First-principles data

| compound | space group | system | functional | remark | result |
|---|---|---|---|---|---|
| RbNa2BO3 | Pmmn | Na vacancy | r²SCAN with HSE06 band edges | further charges may be stable | emission bandwidth at 300 K for electron capture by a center of charge 0 0.78 eV |
| Zr2Rh5ZnB2 | P4/mbm, no. 127 | - | r²SCAN | - | 2p orbital population per B atom (occupied states) 2.5; occupied B 2p band center relative to the Fermi level -4.64 eV |
| La2Zn2O5 | Pnma, no. 62 | O(i) center, in the growth that favours it most | r²SCAN with HSE06 band edges | further charges may be stable | formation energy with the Fermi level at midgap -0.98 eV |
| RbKPaO4 | I4mm, no. 107 | - | HSE | - | theoretical direct band gap 1.03 eV |